DFT results

B2 cobalt monosilicide (CoSi) by r2SCAN -> S_vib(50 K) 1.2 J/(mol K), S_vib(100 K) 8.4 J/(mol K), S_vib(200 K) 28.2 J/(mol K), S_vib(298 K) 44.2 J/(mol K), S_vib(600 K) 76.6 J/(mol K), S_vib(1000 K) 101.6 J/(mol K) [experiment: CoSi (P213): standard entropy 10.3 cal/(mol K) (single crystal, 298 K)]
silver sulfate (Ag2SO4) (I-42m) by r2SCAN -> S_vib(50 K) 40.6 J/(mol K), S_vib(100 K) 87.5 J/(mol K), S_vib(200 K) 152.6 J/(mol K), S_vib(298 K) 199.5 J/(mol K), S_vib(600 K) 298.9 J/(mol K), S_vib(1000 K) 381.5 J/(mol K) [experiment: Ag2SO4 (Fddd): standard entropy 200.4 J/(mol K) (298 K)]
Sr2MnSi2O7 melilite by r2SCAN+U -> S_vib(50 K) 20 J/(mol K), S_vib(100 K) 72 J/(mol K), S_vib(200 K) 167 J/(mol K), S_vib(298 K) 245 J/(mol K), S_vib(600 K) 415 J/(mol K), S_vib(1000 K) 558 J/(mol K)
O7 Se1 Te2 (Pmn21) by r2SCAN+rVV10 -> S_vib(50 K) 24 J/(mol K), S_vib(100 K) 68 J/(mol K), S_vib(200 K) 151 J/(mol K), S_vib(298 K) 219 J/(mol K), S_vib(600 K) 366 J/(mol K), S_vib(1000 K) 486 J/(mol K)